First-principles data

When Sn5Si2C7 (#160) is calculated with rev-vdW-DF2, the volume of the unit cell (hexagonal axes, Z = 3) is 608.0 Å³. When HTiS2 (#63) is calculated with r2SCAN meta-GGA, the cell volume is 243.5 Å³ and the number of formula units Z is 4. When beta-NaFeO2-type zinc germanium nitride is calculated with r²SCAN+rVV10, the volume of the unit cell (Z = 4) is 180.3 Å³. We ran r²SCAN+SOC on In4PNSb2 (#38) and found that its volume of the conventional unit cell (Z = 2) is 432.4 Å³. We ran r2SCAN meta-GGA on Zr3Mo (#129) and found that its unit cell volume is 168.2 Å³, its number of atoms in the cell is 8 and its volume per atom is 21.02 Å³. We ran HSEsol+SOC on Lu3N2 (#164) and found that its unit cell volume is 80.93 Å³ and its number of formula units Z is 1. When ordered AlP0.2As0.6Sb0.2 (#44) is calculated with MACE-MPA-0 (machine-learned potential), the cell volume (20 atoms) is 477.3 Å³ and the volume per atom is 23.86 Å³. When ScAg2Sn (#129) is calculated with r2SCAN meta-GGA, the unit cell volume (80 atoms) is 1640 Å³. We ran r2SCAN meta-GGA on platinum ditelluride (PtTe2) (#164) and found that its cell volume V is 78.23 Å³ and its number of atoms in the cell is 3. When Ga3Al2Bi4Sb (#1) is calculated with DFT (PBEsol), the unit cell volume (10 atoms) is 312.0 Å³. When TiV3C4 (#25) is calculated with AM05, the volume of the conventional unit cell is 92.65 Å³, the number of atoms in the cell is 8 and the volume per atom is 11.58 Å³. We ran PBE+D3(BJ) on zirconium disulfide (ZrS2) (#164) and found that its unit cell volume (3 atoms) is 65.36 Å³ and its volume per atom is 21.79 Å³. We ran r²SCANh on gadolinium hexaboride (GdB6) (#221) and found that its cell volume V is 68.67 Å³ and its number of formula units Z is 1. When beta-germanium disulfide is calculated with r²SCAN+rVV10, the cell volume (48 atoms) is 1240 Å³. When MnCrO2(OH)2 (#9) is calculated with PBE+U, the unit cell volume (32 atoms) is 267.8 Å³ and the volume per atom is 8.370 Å³. When Fe7Ga (#225) is calculated with r2SCAN meta-GGA, the unit cell volume (Z = 4) is 389.1 Å³. We ran PET-OMat-S (machine-learned potential) on Be3HgZn3S7 (#160) and found that its unit cell volume (hexagonal axes, Z = 3) is 775.9 Å³. When titanium monoboride (TiB) (#141) is calculated with DFT (PBEsol), the unit cell volume (16 atoms) is 165.8 Å³. We ran optB88-vdW on Ba2CuAl2 (R-3m) and found that its unit cell volume (hexagonal axes) is 499.4 Å³ and its number of atoms in the cell is 15. When FePtNi2 (#47) is calculated with DFT (PBEsol), the unit cell volume (Z = 1) is 47.72 Å³. We ran PBE+U on Mn2SbPO6 (Cmcm) and found that its unit cell volume (Z = 4) is 551.2 Å³ and its volume per atom is 13.78 Å³. When W3Te (#223) is calculated with r²SCAN-L, the volume of the conventional unit cell is 137.1 Å³, the number of atoms in the cell is 8 and the volume per atom is 17.14 Å³. We ran r²SCAN+D4 on KBiSeTe (R3m) and found that its volume of the conventional unit cell (hexagonal axes, 12 atoms) is 399.6 Å³. When SrSnNb2O8 (#12) is calculated with DFT (PBEsol), the volume of the conventional unit cell is 391.7 Å³ and the number of atoms in the cell is 24.